Simulation summary

CrScO₃ in R-3, double counting: following, kelvin: 600; PBEsol+DMFT at 600 K; percentage of magnetic-ion-derived states at the poorer edge of the DMFT gap E_g, reported as 0 if E_g is zero or set by a wide band: 69 %; site-averaged persistent magnetic moment μ_Cr in DMFT: 2.9 μ_B